Computed values

[DFT-PBE] polar orthorhombic ZrO2: unit cell volume (Z = 4) = 139.2 Å³, volume per atom = 11.60 Å³
[DFT-PBE] tetragonal NiPt2Ru (space group P4/mmm): unit cell volume = 56.19 Å³, number of formula units Z = 1, volume per atom = 14.05 Å³